First-principles data

formula & symmetry & method & remark & result \\
\hline
monoclinic ScBeAlC$_{2}$ & P2$_{1}$/m & DFT-r2SCAN & - & magnetic moment 0.00 μB per formula unit \\
tetragonal Na$_{3}$(BF$_{4}$)F$_{2}$ & I-4 & r2SCAN+rVV10 & - & magnetic moment 0.00 μB per formula unit \\
tetragonal Y$_{3}$Nb$_{2}$CTe$_{3}$ & P4/mmm & r2SCAN+rVV10 & - & magnetic moment 0.00 μB per formula unit \\
monoclinic KBeTiTe$_{3}$ & P2$_{1}$/m & r2SCAN+rVV10 & - & magnetic moment 1.00 μB per formula unit \\
monoclinic V$_{2}$AsO$_{6}$ & C2 & r2SCAN+U & - & total magnetic moment 3.00 μB per formula unit \\
hexagonal Be$_{2}$Pt$_{3}$Tb & #191 & DFT-PBE & 4f moments left out & magnetic moment 0.00 μB/formula unit \\
orthorhombic Cs$_{2}$NiO$_{3}$ & Cmcm & r2SCAN+U & - & total magnetic moment per formula unit 0.00 μ_B \\
rhombohedral MnBO$_{3}$ & R-3c & DFT-r2SCAN & another spin order may be lower & magnetic moment 4.0 μB per formula unit \\
monoclinic BaGe$_{7}$N$_{10}$ & Pc & DFT-PBEsol & - & net moment per formula unit 0.00 μB \\
trigonal Li$_{3}$ScAs$_{2}$ & P-3m1 & DFT-r2SCAN & - & net magnetic moment 0.00 μB per formula unit \\
Fe3Si & Fm-3m & MS2 & in its own antiferromagnetic order & net magnetic moment 0.00 μB per formula unit \\
monoclinic MgV$_{2}$Br$_{6}$ & C2/m & HISS & not the ground state & net moment 6.00 μB/formula unit \\
cubic InI & Pm-3m & HSEsol & - & magnetic moment per formula unit 0.00 μB \\
tetragonal HfNb$_{3}$TeS & P4mm & DFT-r2SCAN & - & total magnetic moment 0.00 μB per formula unit \\
NbCoAs & Pnma & DFT-r2SCAN & - & magnetic moment 0.82 μB per formula unit \\
orthorhombic BaPd$_{2}$Sn & Pnma & DFT-r2SCAN & - & total spin moment 0.00 μB per formula unit \\